Formula	Symmetry	Method	Calculated smallest direct gap [eV]
HgZn2Te3	Cc	HSE06	1.44